With r²SCAN+rVV10, we obtain for PaZrBr5 (P2_1/m) a plasma frequency ω_p of 0.26 eV, an RMS Fermi velocity of 0.97 ×10⁵ m/s, an interconnect figure of merit ρλ of 819 ×10⁻¹⁶ Ω m², a lowest plasma frequency ω_p of 0.11 eV, a maximum plasma energy ħω_p of 0.40 eV and a ρλ product along the best axis of 350 ×10⁻¹⁶ Ω m².
Calculations on LaRhGa3 (Cmcm) with r2SCAN yield a plasma frequency ω_p of 3.43 eV, an RMS Fermi velocity of 5.32 ×10⁵ m/s, an interconnect figure of merit ρλ of 24.3 ×10⁻¹⁶ Ω m², a lowest plasma frequency ω_p of 2.90 eV, a maximum plasma energy ħω_p of 3.73 eV and a ρλ product along the best axis of 20.7 ×10⁻¹⁶ Ω m².
Calculations on Ag2Au2Al (Cmc2_1) with r2SCAN yield a plasma frequency ω_p of 6.10 eV, an RMS Fermi velocity of 9.35 ×10⁵ m/s, an interconnect figure of merit ρλ of 13.0 ×10⁻¹⁶ Ω m², a lowest plasma frequency ω_p of 5.58 eV, a maximum plasma energy ħω_p of 6.58 eV and a ρλ product along the best axis of 11.9 ×10⁻¹⁶ Ω m².
With r2SCAN, we obtain for YRh2B (P6_222) a plasma frequency ω_p of 2.69 eV, an RMS Fermi velocity of 2.93 ×10⁵ m/s, an interconnect figure of merit ρλ of 20.8 ×10⁻¹⁶ Ω m², a lowest plasma frequency ω_p of 2.46 eV, a maximum plasma energy ħω_p of 2.80 eV and a ρλ product along the best axis of 19.0 ×10⁻¹⁶ Ω m².